First-principles data

(10-10) SrAl12O19 surface (space group P6_3/mmc), terminated by Sr (out of SrAl6O2) over O, a half layer of O, Al6O2 (out of SrAl6O2) and 2 O, from the bulk band edges; HSE06; conduction band minimum below the vacuum level 0.6 eV
YZnNS (space group R-3m); rVV10; wavenumber of the lowest-lying optical phonon at the Brillouin zone centre (negative if imaginary) 49.64 cm^-1
Ca2MgO2Br2 (space group I4/mmm); r²SCAN+rVV10 shifted to the HSE06 gap; direct optical absorption onset E_onset at 1 μm⁻¹ 6.11 eV; computed E_onset − Eg 0.58 eV; direct optical absorption onset E_onset at 10 μm⁻¹ 6.52 eV; direct optical absorption coefficient α at λ = 589 nm 0.00 per μm; theoretical maximum power conversion efficiency of a 0.5 μm thick solar cell from direct absorption 0.0 %
CuSn(NH3)2(OH)6 (space group P-1); r²SCAN+U+rVV10; Cu NQCC (absolute value) 59.0 MHz; max. NQR freq. (Cu) 29.9 MHz; Sn-site Vzz 5.65 ×10²¹ V/m²; quadrupole asymmetry parameter for tin 0.36
AgSn2Te3 (space group Immm); PBEsol; wavenumber of the lowest-lying optical phonon at the Brillouin zone centre (negative if imaginary) 38.85 cm^-1
ordered WGe0.5Si1.5 (space group Amm2); r²SCAN+rVV10; heat of formation -0.2 eV/atom
NiAg2Cu4 (space group R3m), at 5 GPa; PBEsol+DMFT; largest paramagnetic-state d-shell local moment at long times 0.277 Bohr magnetons; instantaneous d-shell moment (maximum over sites) 1.006 Bohr magnetons; mass enhancement m*/m 1.609
TiV2Pd8 (space group C2/m); r2SCAN; largest sphere-integrated spin magnetisation 1.74 Bohr magnetons
CdPb3Sn2S6 (space group Pm), at 3 GPa; SevenNet-0 (machine-learned potential); wavenumber of the lowest-lying optical phonon at the Brillouin zone centre (negative if imaginary) 28.35 cm^-1
Ti2AuN (space group P63/mmc); r2SCAN; average imaginary part of the interband relative permittivity (800–2500 nm) 48
NbSeI3 (space group C2/c); r²SCAN+rVV10; Nb 4d PDOS per atom integrated over occupied states 4.0; Se 4p PDOS per atom integrated over occupied states 4.0; VBM-referenced center of mass of the occupied Se 4p partial DOS -3.70 eV; I 5p PDOS per atom integrated over occupied states 5.2; VBM-referenced center of mass of the occupied I 5p partial DOS -2.31 eV
ilmenite-type ZnGeO3 (space group R-3), +0.75% shear strain between [0001] and [1-100]; PBEsol (remark: doubtful); orientationally averaged effective hole mass (harmonic average) 2.045 m0
K2Mg2Si2O7 (space group P-31m); PBEsol; wavenumber of the lowest-lying optical phonon at the Brillouin zone centre (negative if imaginary) 128.3 cm^-1; average κL at 300 K 6.353 W/(m·K); κph(300 K) perpendicular to the c axis 5.470 W/(m·K); κL,c(300 K) 8.119 W/(m·K); mean κ_lat of the monoisotopic crystal at T = 300 K 6.430 W/(m·K)
Ca3(PO4)2 (space group R-3m), Ca vacancy, site 6c at 0 0 0.2; r²SCAN with HSE06 band edges (remark: further charges may be stable); spectral width of the emission at T = 300 K (e⁻ capture, initial q = -1) 0.88 eV
BiScS3 (space group R3c), electrons as charge carriers; r²SCAN with spin–orbit coupling (remark: The undoped crystal's own electrons and holes change the coefficient by 10 μV/K or more up to 10¹⁸ per cm³ at 900 K, and the second set's often at heavier doping and lower temperature too. Those values hang on the gap, and on giving electrons and holes the same relaxation time. r2SCAN usually makes a gap too narrow. HSE06 gives these bands a gap of 1.61 eV); S at carrier concentration 1e+18 cm⁻³ and T = 900 K -626 μV K⁻¹; S at carrier concentration 1e+19 cm⁻³ and T = 900 K -473 μV K⁻¹; S at carrier concentration 1e+20 cm⁻³ and T = 900 K -278 μV K⁻¹; S at carrier concentration 1e+21 cm⁻³ and T = 900 K -101 μV K⁻¹
Ni2FeSe4 (space group C2/m), (20-1) surface, ending in Se over Ni; r2SCAN; surface energy per unit area 0.3 J/m2
LaAlF6 (space group Fm-3m); CHGNet 0.3.0 (machine-learned potential); volume 18 Å3/atom
Hf2TiNi2Rh2As4 (space group Pm), at 600 K; r2SCAN; frequency at 50% cumulative lattice thermal conductivity for 100 nm grains 54 cm^-1; frequency at 90% cumulative lattice thermal conductivity for 100 nm grains 97 cm^-1
LaYNi2 (space group Pmc21); r2SCAN; heat of formation -0.3 eV/atom
FePdAu (space group Cmcm); r2SCAN; local magnetic moment on Fe 3.32 Bohr magnetons; local magnetic moment on Pd 0.24 Bohr magnetons; local magnetic moment on Au 0.04 Bohr magnetons
CaLaPt4Sn2 (space group P-6m2); r2SCAN; plasma energy ħω_p 5.15 eV; r.m.s. Fermi speed 6.19 ×10⁵ m/s; ρλ 13.0 ×10⁻¹⁶ Ω m²; minimum unscreened plasma frequency 4.21 eV; ωp,max 5.56 eV; resistivity–mean free path product along the best axis 11.4 ×10⁻¹⁶ Ω m²
ZnBe2Te3 (space group Cc); Boltzmann equation in r²SCAN+rVV10; wave-like tunneling fraction of the lattice thermal conductivity at 300 K from the Boltzmann transport equation with r2SCAN 0.55 %; κph anisotropy ratio (max/min, 300 K, r2SCAN-BTE) 1.17; worst-direction phonon thermal conductivity kph at 300 K (Boltzmann transport, r2SCAN) 16.70 W/(m·K); r2SCAN BTE mode-averaged phonon linewidth normalized by frequency at 300 K 0.49 %; average lattice thermal conductivity at 300 K (r2SCAN+rVV10) 18.2 W/(m·K)
Y4N2Te2Se (space group C2/m); r²SCAN with spin–orbit coupling (remark: The undoped crystal's own electrons and holes change the coefficient by 10 μV/K or more up to 10¹⁸ per cm³ at 600 K and up to 10¹⁹ at 900 K, and the second set's often at heavier doping and lower temperature too. Those values hang on the gap, and on giving electrons and holes the same relaxation time. r2SCAN usually makes a gap too narrow. HSE06 gives these bands a gap of 1.05 eV); σ/τ (undoped, 600 K) 0.011 ×10¹⁸ per Ω m s; σ/τ (undoped, 900 K) 0.18 ×10¹⁸ per Ω m s
GaAlO3 (space group R-3), temperature: 300, mass of: Ga, mass: 27.0; Boltzmann equation in the hybrid HSE06, with Ga's mass set to 27; relative coherence contribution to the lattice thermal conductivity at 300 K (BTE, HSE06, mass of one element modified) 3.00 %; Γ_4ph/Γ_total of heat-carrying modes (300 K, BTE, HSE06, modified mass for one element) 3.9 %; Λ50% of κL accumulation (300 K, BTE, HSE06, one element's mass changed) 41.7 nm; a-axis lattice thermal conductivity at 300 K (BTE, HSE06, atomic mass of one element modified) 23.15 W/(m·K); b-axis lattice thermal conductivity κ_lat at 300 K with mass substitution on one element (HSE06, phonon BTE) 23.15 W/(m·K); κph parallel to c at 300 K from the Peierls–Boltzmann equation at the HSE06 level, with one element assigned a different mass 22.76 W/(m·K)